Calculated properties

Within r2SCAN, Ni5B2P in I4/mcm is found to have a plasma energy ħω_p of 4.10 eV, a r.m.s. Fermi speed of 3.76 ×10⁵ m/s, a product of resistivity and mean free path of 11.5 ×10⁻¹⁶ Ω m², a lowest free-carrier plasma energy of 3.50 eV, a largest principal plasma frequency of 4.37 eV and a best-axis ρλ of 10.3 ×10⁻¹⁶ Ω m².
CrPt9Al2 in P4/mmm was studied in r2SCAN, where its formation energy from the elements equals -0.59 eV/atom.